{"compound": "Ge2Li2Rh", "space_group": "R-3m, No. 166", "method": "r2SCAN", "average QTAIM charge of Li [e]": 0.85, "average QTAIM charge of Rh [e]": -0.98, "average QTAIM charge of Ge [e]": -0.36}
{"compound": "Ca6Ga2Rh", "space_group": "P-62m, No. 189", "method": "r2SCAN", "average QTAIM charge of Ca [e]": 1.23, "average QTAIM charge of Rh [e]": -2.75, "average QTAIM charge of Ga [e]": -2.31}
{"compound": "Au3Sb4Y3", "space_group": "I-43d, No. 220", "method": "r2SCAN", "average QTAIM charge of Y [e]": 1.80, "average QTAIM charge of Au [e]": -1.21, "average QTAIM charge of Sb [e]": -0.44}
{"compound": "Au2NiPd3", "space_group": "Cmmm, No. 65", "method": "r2SCAN", "average QTAIM charge of Ni [e]": 0.40, "average QTAIM charge of Pd [e]": -0.05, "average QTAIM charge of Au [e]": -0.13}
{"compound": "AsClCo2O4", "space_group": "P21/m, No. 11", "method": "r2SCAN+U", "average QTAIM charge of Co [e]": 1.41, "average QTAIM charge of As [e]": 2.84, "average QTAIM charge of O [e]": -1.25, "average QTAIM charge of Cl [e]": -0.67}
{"compound": "PdPtRh2", "space_group": "P4mm, No. 99", "method": "r2SCAN", "average QTAIM charge of Rh [e]": 0.09, "average QTAIM charge of Pd [e]": 0.01, "average QTAIM charge of Pt [e]": -0.19}
{"compound": "C12H6Br4", "space_group": "C2/c, No. 15", "method": "r2SCAN+rVV10", "average QTAIM charge of C [e]": -0.02, "average QTAIM charge of H [e]": 0.09, "average QTAIM charge of Br [e]": -0.08}
{"compound": "Pb4Hf2Sb2O13", "space_group": "Imm2", "method": "r2SCAN", "average QTAIM charge of Pb [e]": 1.39, "average QTAIM charge of Hf [e]": 2.74, "average QTAIM charge of Sb [e]": 3.11, "average QTAIM charge of O [e]": -1.33}
{"compound": "Au4Ca3Ga7", "space_group": "C2/m, No. 12", "method": "r2SCAN", "average QTAIM charge of Ca [e]": 1.41, "average QTAIM charge of Au [e]": -1.24, "average QTAIM charge of Ga [e]": 0.10}
{"compound": "AgPtSr2", "space_group": "Amm2, No. 38", "method": "r2SCAN", "average QTAIM charge of Sr [e]": 1.33, "average QTAIM charge of Pt [e]": -1.65, "average QTAIM charge of Ag [e]": -1.01}
{"compound": "Cu3Pt4", "space_group": "C2/m, No. 12", "method": "r2SCAN", "average QTAIM charge of Pt [e]": -0.26, "average QTAIM charge of Cu [e]": 0.35}
{"compound": "CaPt4Tl", "space_group": "F-43m, No. 216", "method": "r2SCAN", "average QTAIM charge of Ca [e]": 1.45, "average QTAIM charge of Pt [e]": -0.48, "average QTAIM charge of Tl [e]": 0.46}
{"compound": "Ag4Sc3Zn4", "space_group": "Immm, No. 71", "method": "r2SCAN", "average QTAIM charge of Sc [e]": 1.53, "average QTAIM charge of Ag [e]": -0.74, "average QTAIM charge of Zn [e]": -0.41}
{"compound": "LiNbO3", "space_group": "P4mm, No. 99", "method": "r2SCAN", "average QTAIM charge of Li [e]": 0.92, "average QTAIM charge of Nb [e]": 2.86, "average QTAIM charge of O [e]": -1.26}
{"compound": "In6Zr5", "space_group": "Immm, No. 71", "method": "r2SCAN", "average QTAIM charge of Zr [e]": 0.89, "average QTAIM charge of In [e]": -0.74}
{"compound": "La2Pd6Si3", "space_group": "P-62m, No. 189", "method": "r2SCAN", "average QTAIM charge of La [e]": 1.63, "average QTAIM charge of Pd [e]": -0.68, "average QTAIM charge of Si [e]": 0.26}
{"compound": "CaCl6MnTl", "space_group": "P-3, No. 147", "method": "r2SCAN+U+rVV10", "average QTAIM charge of Tl [e]": 1.09, "average QTAIM charge of Ca [e]": 1.60, "average QTAIM charge of Mn [e]": 1.46, "average QTAIM charge of Cl [e]": -0.69}
{"compound": "CInNiRh2", "space_group": "P4/mmm, No. 123", "method": "r2SCAN", "average QTAIM charge of Ni [e]": 0.29, "average QTAIM charge of Rh [e]": -0.10, "average QTAIM charge of In [e]": 0.75, "average QTAIM charge of C [e]": -0.85}
{"compound": "Cu3Ni", "space_group": "Pmmn, No. 59", "method": "r2SCAN", "average QTAIM charge of Ni [e]": -0.06, "average QTAIM charge of Cu [e]": 0.02}
{"compound": "Ga2InSn2", "space_group": "P4/mbm, No. 127", "method": "r2SCAN", "average QTAIM charge of In [e]": 0.16, "average QTAIM charge of Ga [e]": 0.00, "average QTAIM charge of Sn [e]": -0.08}
{"compound": "Ag3Ba2PdSn4", "space_group": "P-4m2, No. 115", "method": "r2SCAN", "average QTAIM charge of Ba [e]": 1.29, "average QTAIM charge of Pd [e]": -0.73, "average QTAIM charge of Ag [e]": -0.52, "average QTAIM charge of Sn [e]": -0.08}
{"compound": "Cs2NiIrO6", "space_group": "P-3m1", "method": "r2SCAN+U", "average QTAIM charge of Cs [e]": 0.91, "average QTAIM charge of Ni [e]": 1.46, "average QTAIM charge of Ir [e]": 2.17, "average QTAIM charge of O [e]": -0.91}
{"compound": "Br2I6MgSr3", "space_group": "C2/m, No. 12", "method": "r2SCAN+rVV10", "average QTAIM charge of Sr [e]": 1.57, "average QTAIM charge of Mg [e]": 1.68, "average QTAIM charge of I [e]": -0.79, "average QTAIM charge of Br [e]": -0.81}
{"compound": "Al4Cu15Ge", "space_group": "P4/mmm, No. 123", "method": "r2SCAN", "average QTAIM charge of Cu [e]": -0.42, "average QTAIM charge of Al [e]": 1.61, "average QTAIM charge of Ge [e]": -0.13}
{"compound": "GeIrSr2", "space_group": "Amm2, No. 38", "method": "r2SCAN", "average QTAIM charge of Sr [e]": 1.32, "average QTAIM charge of Ir [e]": -1.78, "average QTAIM charge of Ge [e]": -0.85}
{"compound": "La3Pd2Cu", "space_group": "P21/m", "method": "r2SCAN", "average QTAIM charge of La [e]": 1.29, "average QTAIM charge of Pd [e]": -1.44, "average QTAIM charge of Cu [e]": -0.98}
{"compound": "La2NiPd3Ga2", "space_group": "P3m1", "method": "r2SCAN", "average QTAIM charge of La [e]": 1.52, "average QTAIM charge of Ni [e]": -0.54, "average QTAIM charge of Pd [e]": -0.90, "average QTAIM charge of Ga [e]": 0.09}
{"compound": "Br2I4Rb2Tc", "space_group": "I4/mmm, No. 139", "method": "r2SCAN+rVV10", "average QTAIM charge of Rb [e]": 0.85, "average QTAIM charge of Tc [e]": 1.17, "average QTAIM charge of I [e]": -0.45, "average QTAIM charge of Br [e]": -0.54}
{"compound": "Fe2Pt3W", "space_group": "P4/mmm, No. 123", "method": "r2SCAN", "average QTAIM charge of W [e]": 0.92, "average QTAIM charge of Fe [e]": 0.74, "average QTAIM charge of Pt [e]": -0.80}
{"compound": "CdMn2O14P4", "space_group": "P-1, No. 2", "method": "r2SCAN+U", "average QTAIM charge of Cd [e]": 1.46, "average QTAIM charge of Mn [e]": 1.97, "average QTAIM charge of P [e]": 3.90, "average QTAIM charge of O [e]": -1.50}
{"compound": "AuLa4N2", "space_group": "Cmcm, No. 63", "method": "r2SCAN", "average QTAIM charge of La [e]": 1.39, "average QTAIM charge of Au [e]": -1.91, "average QTAIM charge of N [e]": -1.82}
{"compound": "InMg2Rh", "space_group": "P63/mmc, No. 194", "method": "r2SCAN", "average QTAIM charge of Mg [e]": 1.49, "average QTAIM charge of Rh [e]": -2.70, "average QTAIM charge of In [e]": -0.28}